First-principles data

r2SCAN predicts that ZrTiCuIn (P4mm, tetragonal) has a principal component of the electric field gradient at the zirconium site of 1.06 ×10²¹ V/m², an asymmetry parameter of the electric field gradient at Zr of 0.00, a Zr quadrupolar coupling magnitude of 4.51 MHz, a frequency of the uppermost Zr NQR line of 1.35 MHz, a principal component of the electric field gradient at the titanium site of 0.98 ×10²¹ V/m² and an asymmetry parameter of the electric field gradient at Ti of 0.00. r2SCAN+SOC predicts that Tl₂CaSnO₆ (R3, rhombohedral) has a SOC-induced valence-band spin splitting of 17 meV, a valence-band spin-splitting constant of 0.08 eV Å, a spin splitting Δ_CB of 0.00 meV and a conduction-band spin-splitting coefficient α of 0.10 eV Å. r2SCAN+rVV10 gives Si₈Te₅₂S₄₀ glass (remark: a learned potential made the glass) a density of 4.30 g/cm³. Boltzmann equation in r2SCAN gives Gd₃ZnAlS₇ (P6₃, hexagonal) (remark: without scattering by spins) a κ_L,max/κ_L,min (r2SCAN, 300 K) of 1.78, a κ_lat along the lowest-conductivity axis (T = 300 K, r²SCAN) of 1.16 W/mK and a direction-averaged lattice contribution to the thermal conductivity at 300 K from Boltzmann transport theory at the r2SCAN level of 1.46 W/mK.